Calculated properties

At the r²SCAN level, Y2W (I4/mmm) shows a lowest zone-center optical phonon frequency (negative if imaginary) of 97.42 1/cm.
According to HSE06, tetragonal barium hafnium lead oxide BaHfPb$_{2}$O$_{6}$ (P4mm) has a lowest zone-center optical phonon frequency (negative if imaginary) of -94.82 1/cm.
At the PBEsol level, orthorhombic Nb-Au-Li compound NbAuLi (Cmme) (pressure: 9 GPa) shows a lowest zone-center optical phonon frequency (negative if imaginary) of 52.19 1/cm.
At the r²SCAN level, Ti2Pt2GeSi (R3m) (-1% biaxial strain in the (0001) plane) shows a lowest zone-center optical phonon frequency (negative if imaginary) of 61.92 1/cm, a mean electronic dielectric constant ε$_{∞}$ of 16.75 and a directionally averaged long-wavelength refractive index of 4.092.
At the PET-OMat-S (machine-learned potential) level, hexagonal Ba-Ni-Zn compound BaNiZn (P-6m2) shows a lowest zone-center optical phonon frequency (negative if imaginary) of 88.34 1/cm.
According to r²SCAN, Be5Pt (F-43m) (+3.38% shear strain between [001] and [110]) has a lowest zone-center optical phonon frequency (negative if imaginary) of 269.3 1/cm.
According to PET-MAD-S 1.6 (machine-learned potential), orthorhombic Hf-Ta-Nb-Mo compound HfTaNbMo$_{3}$ (Cmm2) has a lowest zone-center optical phonon frequency (negative if imaginary) of 50.84 1/cm.
At the PET-OMAD-S (machine-learned potential) level, rhombohedral niobium carbide Nb$_{3}$C$_{2}$ (R3m) shows a lowest zone-center optical phonon frequency (negative if imaginary) of 102.4 1/cm.